First-principles data

Within TASK, LiAlTe2 [P-3m1, no. 164] is found to have a computed band gap of 1.7 eV.

Within GGA-PBEsol, Lu2SnSe [R-3m] is found to have a formation energy of -1.1 eV per atom.

Sc2CoSiGe [C2/m] was studied in r²SCAN, where its bulk modulus equals 122 GPa.

Cd(0001) on NaF(110) (rock salt structure) was studied in r2SCAN+rVV10 (remark: this method failed a lab check: a work of adhesion's change between two substrates), where its work of separation equals 0.46 J/m², its work of adhesion (at most twice the metal's surface energy) equals 0.46 J/m² and its contact angle equals 90 degrees.

Within r2SCAN+rVV10 with HSE06 band edges, a missing Se atom in K2ThSeS2 [C2/m, no. 12] (Δμ at the growth limit of lowest defect ΔH_f) (remark: further charges may be stable) is found to have a formation energy with Fermi level in mid gap of 0.37 eV.

Ag5Au [Cmmm, no. 65] was studied in r²SCAN, where its shear modulus equals 29.4 GPa, its Young's modulus equals 81.0 GPa, its Poisson ratio equals 0.38, its density equals 11.8 g/cm³, its hydrostatic bulk modulus equals 111 GPa and its universal anisotropy index equals 1.3.

BaY2S4 [Cmcm, no. 63] was studied in r2SCAN+rVV10, where its isochoric specific heat at 298 K equals 0.366 J/(g K).

Within r2SCAN+rVV10, CuH3IO6·H2O [P2_12_12_1, no. 19] is found to have a bulk over shear modulus of 1.77, a longitudinal sound speed of 4.69 km/s, a transverse sound speed of 2.66 km/s, a mean sound speed of 2.96 km/s, a Debye temperature of 422 K and a minimum lattice thermal conductivity of 1.3 W/(m K).